{"formula": "TlAlCr2O8", "sg": "C2/m", "xc": "DFT (r2SCAN)", "Tl 6s electron count per atom (filled states)": 1.9, "occupied Tl 6s band center relative to the valence band maximum [eV]": -1.66, "Tl 6p electron count per atom (filled states)": 0.4, "occupied Tl 6p band center relative to the valence band maximum [eV]": -2.69, "Al 3p electron count per atom (filled states)": 0.6, "occupied Al 3p band center relative to the valence band maximum [eV]": -4.49}
{"formula": "Cd4Al6O12Te", "sg": "I-43m", "xc": "DFT (r2SCAN)", "Te 5s electron count per atom (filled states)": 1.9, "occupied Te 5s band center relative to the valence band maximum [eV]": -9.54, "Te 5p electron count per atom (filled states)": 5.0, "occupied Te 5p band center relative to the valence band maximum [eV]": -0.47}
{"formula": "Y2ScSb2", "sg": "P4/mbm", "xc": "r2SCAN+rVV10", "Sb 5p electron count per atom (filled states)": 3.8, "centre of gravity of the occupied Sb 5p states with respect to the Fermi energy [eV]": -3.18}
{"formula": "C14H9MnO7", "sg": "P-1", "xc": "r2SCAN+rVV10", "O 2p electron count per atom (filled states)": 4.4, "occupied O 2p band center relative to the valence band maximum [eV]": -5.28}
{"formula": "SrCo4In2Ge4", "sg": "I-42m", "xc": "DFT (r2SCAN)", "Co 3d electron count per atom (filled states)": 8.0, "occupied Co 3d band center relative to the valence band maximum [eV]": -1.59, "In 5s electron count per atom (filled states)": 1.2, "occupied In 5s band center relative to the valence band maximum [eV]": -5.55, "In 5p electron count per atom (filled states)": 2.0, "occupied In 5p band center relative to the valence band maximum [eV]": -3.87}
{"formula": "Sc4FeBi", "sg": "C2/c", "xc": "DFT (r2SCAN)", "Bi 6p electron count per atom (filled states)": 4.0, "centre of gravity of the occupied Bi 6p states with respect to the Fermi energy [eV]": -3.19}
{"formula": "BaCaMg10", "sg": "Pmmm", "xc": "DFT (r2SCAN)", "Ba 5p electron count per atom (filled states)": 6.0, "centre of gravity of the occupied Ba 5p states with respect to the Fermi energy [eV]": -13.93}
{"formula": "LaCoAl4Si2", "sg": "P4/mmm", "xc": "DFT (r2SCAN)", "La 5d electron count per atom (filled states)": 2.3, "centre of gravity of the occupied La 5d states with respect to the Fermi energy [eV]": -3.27, "La 4f electron count per atom (filled states)": 0.3, "centre of gravity of the occupied La 4f states with respect to the Fermi energy [eV]": -1.53, "Co 3d electron count per atom (filled states)": 8.1, "centre of gravity of the occupied Co 3d states with respect to the Fermi energy [eV]": -1.79}
{"formula": "Y4Rh2Au", "sg": "R-3m", "xc": "DFT (r2SCAN)", "Y 4d electron count per atom (filled states)": 2.0, "centre of gravity of the occupied Y 4d states with respect to the Fermi energy [eV]": -2.15, "Rh 4d electron count per atom (filled states)": 8.4, "centre of gravity of the occupied Rh 4d states with respect to the Fermi energy [eV]": -2.51, "Au 5d electron count per atom (filled states)": 9.5, "centre of gravity of the occupied Au 5d states with respect to the Fermi energy [eV]": -5.42}
{"formula": "K2BeSnS4", "sg": "I-4", "xc": "r2SCAN+rVV10", "K 3p electron count per atom (filled states)": 6.0, "occupied K 3p band center relative to the valence band maximum [eV]": -12.80, "Sn 5s electron count per atom (filled states)": 1.2, "occupied Sn 5s band center relative to the valence band maximum [eV]": -7.86, "Sn 5p electron count per atom (filled states)": 2.0, "S 3p electron count per atom (filled states)": 4.8}
{"formula": "Cu3Au5", "sg": "P4/mmm", "xc": "DFT (r2SCAN)", "Cu 3d electron count per atom (filled states)": 9.8, "centre of gravity of the occupied Cu 3d states with respect to the Fermi energy [eV]": -2.51, "Au 5d electron count per atom (filled states)": 9.8, "centre of gravity of the occupied Au 5d states with respect to the Fermi energy [eV]": -4.66}
{"formula": "ScZr2Fe9", "sg": "R-3m", "xc": "DFT (r2SCAN)", "Sc 3d electron count per atom (filled states)": 1.9, "centre of gravity of the occupied Sc 3d states with respect to the Fermi energy [eV]": -1.88, "Zr 4d electron count per atom (filled states)": 3.2, "centre of gravity of the occupied Zr 4d states with respect to the Fermi energy [eV]": -2.24, "Fe 3d electron count per atom (filled states)": 6.8, "centre of gravity of the occupied Fe 3d states with respect to the Fermi energy [eV]": -2.37}